Q: What does r²SCAN give for NbPt₉Zn₂ (P4/mmm)?
A: The Nb 4d orbital occupancy per atom is 4.1, the normalized first moment of the occupied Nb 4d projected density of states about EF is -3.85 eV, the Pt 5d orbital occupancy per atom is 9.0, the normalized first moment of the occupied Pt 5d projected density of states about EF is -3.53 eV, the Zn 3d orbital occupancy per atom is 10 and the normalized first moment of the occupied Zn 3d projected density of states about EF is -7.04 eV.